DFT results

Calculations on Pb3Ni deposited on a-Al2O3 with r2SCAN with HSE06 band edges (remark: a learned potential made the glass; doubtful) yield a φ_Bp of 4.26 eV.

Calculations on a film of a-Ti0.6Ba0.4O1.6 on GaN with r2SCAN with hybrid band edges (remark: a learned potential made the glass) yield a valence band offset (hole barrier) of 0.892 eV.

With r2SCAN with hybrid band edges, we obtain for amorphous Ga0.6In0.4O1.5 on GaN (remark: a learned potential made the glass) a valence band offset (hole barrier) of 1.248 eV.

With r2SCAN with HSE06 band edges, we obtain for Ir3Sc deposited on a-HfO2 (remark: a learned potential made the glass; doubtful) a φ_Bp of 3.726 eV.

With r2SCAN with HSE06 band edges, we obtain for crystalline Mo3Ta deposited on a-HfO2, with 2 O/nm² at the interface (remark: a learned potential made the glass; doubtful) a φ_Bp of 4.033 eV.

With r2SCAN with HSE06 band edges, we obtain for an InBi/GaN(10-10) stack (remark: this method failed its lab check) a φ_Bp of 2.17 eV.

Calculations on a body-centered tetragonal In(101) contact to monoclinic Bi2O3(010) with r2SCAN+rVV10 with HSE06 band edges (remark: this method failed a lab check: a barrier's change between two metals on one substrate) yield a φ_Bp of 2.51 eV.

With r2SCAN with hybrid band edges, we obtain for amorphous Hf0.9Ca0.1O1.9 on 4H-SiC (remark: a learned potential made the glass) a valence band offset (hole barrier) of 2.07 eV.